Computed values

Within r2SCAN meta-GGA, NbI3 (P6_3/mcm) (remark: the magnetic order is undecided) is found to have a total magnetic moment of 0.00 μB per formula unit.